Formula & Functional & Remark & RI at 1550 nm \\
\hline
Ge38S33Se29 glass & r2SCAN with HSE06's shift & a learned potential made the glass & 2.471 \\
amorphous Ga28Sb15Ge14Te43 & r2SCAN with HSE06's shift & a learned potential made the glass & 4.288 \\